1. monoclinic gallium(III) oxide, N–Li defect pair (N_O–Li_Ga): DFT-HSE06 metastable transition level above valence band (+4/+3) 0.54 eV, metastable transition level below conduction band (+4/+3) 3.64 eV, metastable transition level above valence band (0/-1) 2.69 eV, metastable transition level below conduction band (0/-1) 1.50 eV, metastable transition level above valence band (-1/-2) 2.49 eV, metastable transition level below conduction band (-1/-2) 1.69 eV
2. calcium chromate (CaCrO4) (I41/amd): DFT-r2SCAN rms displacement along one axis at 298 K (Ca) 0.091 Å, rms displacement along one axis at 298 K (Cr) 0.083 Å, rms displacement along one axis at 298 K (O) 0.117 Å
3. orthorhombic germanium monosulfide, at 600 K: r²SCAN+rVV10 lattice thermal conductivity (a) 0.97 W/(m K), lattice thermal conductivity (b) 5.2 W/(m K), lattice thermal conductivity (c) 2.0 W/(m K)
4. NiPd2Al3 (P4/mmm): DFT-r2SCAN states at the Fermi level per eV per atom of its element (Ni 3d) 0.43, states at the Fermi level per eV per atom of its element (Pd 4d) 0.20, states at the Fermi level per eV per atom of its element (Al 3p) 0.27
5. Ge2Bi2S5 (P-3m1): DFT (LDA) (remark: doubtful: the gap is so narrow that the bands may be inverted) hole mass (harmonic mean over directions) 0.210 m_e
6. HfWCr (Imma): r²SCAN + SOC magnetic anisotropy constant 1.41 MJ/m³, magnetic anisotropy energy 0.44 meV per magnetic atom
7. Rb2TmYTe4 (P2/m): r²SCAN+rVV10 electrons per atom (filled shells, Te 5p) 4.8, band centre from the valence band top (filled shells, Te 5p) -1.73 eV
8. ZrF4·3H2O (P-1): r²SCAN+rVV10 energy of formation -2.16 eV/atom; vs measured: ZrF4(H2O)3 (phase not stated): formation enthalpy = -674.6 kcal/mol (solution calorimetry)
9. a-Ga23As37S40 (at.%): r²SCAN+rVV10 (remark: a learned potential made the glass; this method failed its lab check; its conductivities tend to be low) Allen-Feldman thermal conductivity (600 K) 0.223 W/(m K)
10. Sr4MgSi2N6 (Fddd), conduction-band electrons: r²SCAN + SOC Seebeck coefficient at 900 K (doping 1e+18 per cm³) -553 μV/K, Seebeck coefficient at 900 K (doping 1e+19 per cm³) -358 μV/K, Seebeck coefficient at 900 K (doping 1e+20 per cm³) -192 μV/K, Seebeck coefficient at 900 K (doping 1e+21 per cm³) -92 μV/K
11. Y4GaAsS2 (P2/m): DFT-r2SCAN resistivity times mean free path along worst axis 45.0 ×10⁻¹⁶ Ω m²
12. Sr3InP3 (Pnma): r²SCAN and r²SCAN+rVV10 static permittivity 15.9